DFT results

Calculations on PdTl2I2Cl2 (Pmm2, No. 25) with r2SCAN+rVV10 yield a centre of gravity of the occupied I 5p states with respect to the top of the valence band of -1.93 eV, a per-atom electron population of the occupied Cl(3p) states of 5.4 and a centre of gravity of the occupied Cl 3p states with respect to the top of the valence band of -2.97 eV. Calculations on Nb4GaTe6Se2 (Imm2, No. 44) with r2SCAN+rVV10 yield a centre of gravity of the occupied Te 5s states with respect to the top of the valence band of -11.26 eV, a per-atom electron population of the occupied Te(5p) states of 4.2, a centre of gravity of the occupied Te 5p states with respect to the top of the valence band of -2.80 eV, a per-atom electron population of the occupied Se(4p) states of 4.3 and a centre of gravity of the occupied Se 4p states with respect to the top of the valence band of -3.29 eV.